Calculations on PaUTi (C2/m) with r²SCAN yield a magnetic moment per atom of 0.00 μB/atom.
With r²SCAN, we obtain for Sc4B3Bi (Cmmm) (remark: the magnetic order is undecided) a magnetic moment per atom of 0.14 μB/atom.
Calculations on Mg2ZnTe3 (Cmc21) with r2SCAN+rVV10 yield a magnetic moment per atom of 0.00 μB/atom.
Calculations on LaMnInTe3 (Cmcm) with r2SCAN+rVV10 yield a magnetic moment per atom of 0.00 μB/atom.
With r2SCAN+rVV10, we obtain for Ti2Ni3Bi3 (P-31m) a magnetic moment per atom of 0.02 μB/atom.
With r²SCAN, we obtain for La2Mg4CoPd (Amm2) a magnetic moment per atom of 0.16 μB/atom.
With r²SCAN, we obtain for CrPd8Pt2 (C2/m) a magnetic moment per atom of 0.15 μB/atom.
Calculations on Ni2ZrAl (Fm-3m) with r2SCAN+D3 yield a magnetic moment per atom of 0.00 μB/atom.